Compound	Space group	Functional	Magnetic moment [μ_B/atom]
Ca3Fe2Hf2SiO12	I41/acd	r²SCAN+U	0.00